DFT results

Mg₅Au₃Sn [P6₃/mcm, No. 193] / r²SCAN / conventional cell volume: 348.8 Å³ / number of atoms in the cell: 18
Sc₂PdPtZn [Cm, No. 8] / GGA-PBEsol / conventional cell volume: 176.1 Å³ / number of atoms in the cell: 10
ZrTiAs₂ [P6₃mc, No. 186] / r²SCAN / conventional cell volume: 151.0 Å³ / number of formula units Z: 2 / volume per atom: 18.88 Å³
diamond-cubic Ge [Fd-3m, No. 227] / r²SCAN+rVV10 / conventional cell volume (8 atoms): 182.1 Å³
MoSn₃S₈ [R-3m, No. 166] / PET-OMat-S (machine-learned potential) / conventional cell volume (hexagonal axes): 876.0 Å³ / number of atoms in the cell: 36 / volume per atom: 24.33 Å³
CsAuPbTe₂ [Cmme, No. 67] / SevenNet-0 (machine-learned potential) / conventional cell volume: 839.4 Å³ / number of formula units Z: 4 / volume per atom: 41.97 Å³
BaZnSi₂N₄ [I-4, No. 82] / GGA-PBEsol / conventional cell volume: 201.5 Å³ / number of formula units Z: 2
Cs₂K₂ZnP₂ [R-3m, No. 166] / SevenNet-0 (machine-learned potential) / conventional cell volume (hexagonal axes, 21 atoms): 871.8 Å³